Calculated properties

At the r2SCAN level, Bi5O2S5 in C2/m shows a shear modulus of elasticity of 17.3 GPa, an elastic modulus of 46.0 GPa, a Poisson ratio of 0.33, a mass density of 7.45 g/cc, a hydrostatic bulk modulus of 42.9 GPa and a universal anisotropy of 2.9.
At the TM level, a (1 0 0) slab of AsLi2S4Tl in I-42m (9.9 Å film) (remark: doubtful: it includes the strain energy of another functional's geometry) shows a surface energy per unit area of 0.35 J m⁻².